First-principles data

## NiScF6 (R-3), at 300 K
r2SCAN+U results
heat-carrier mean free path (median): 12 nm
v_median of heat-carrying phonons: 3.1 km s⁻¹
median heat-carrier lifetime: 3.9 ps

## Ba3HfV2O9 (C2), at T = 300 K
r2SCAN+U results
heat-carrier mean free path (median): 41 nm
v_median of heat-carrying phonons: 3.0 km s⁻¹
median heat-carrier lifetime: 12 ps

## Sr2FeCrAsO3 (P4/nmm), at 300 K
r2SCAN meta-GGA results
heat-carrier mean free path (median): 38 nm
v_median of heat-carrying phonons: 2.7 km s⁻¹
median heat-carrier lifetime: 12 ps

## wurtzstannite Cu2MnGeS4, at T = 300 K
r2SCAN meta-GGA results
heat-carrier mean free path (median): 120 nm
v_median of heat-carrying phonons: 2.4 km s⁻¹
median heat-carrier lifetime: 42 ps

## SrSi6N8 (Imm2), at T = 600 K
r2SCAN meta-GGA results
heat-carrier mean free path (median): 8.1 nm
v_median of heat-carrying phonons: 3.8 km s⁻¹
median heat-carrier lifetime: 2.1 ps

## Ca2MnAs2 (Ibam), at 600 K
r2SCAN meta-GGA results
heat-carrier mean free path (median): 15 nm
v_median of heat-carrying phonons: 2.6 km s⁻¹
median heat-carrier lifetime: 5.0 ps

## O'3-NaNiO2 (C2/m), at 300 K
r2SCAN+U results
heat-carrier mean free path (median): 19 nm
v_median of heat-carrying phonons: 3.7 km s⁻¹
median heat-carrier lifetime: 4.6 ps

## TbMnO3 (Pnma), at 600 K
r2SCAN+U results
heat-carrier mean free path (median): 15 nm
v_median of heat-carrying phonons: 2.8 km s⁻¹
median heat-carrier lifetime: 4.2 ps